First-principles data

Compound, Space group, Method, Average Ge vibrational frequency ωav [cm-1], Average As vibrational frequency ωav [cm-1], Average Te vibrational frequency ωav [cm-1]
monoclinic GeAsTe3, "P21/m, No. 11", r2SCAN+rVV10, 117, 116, 91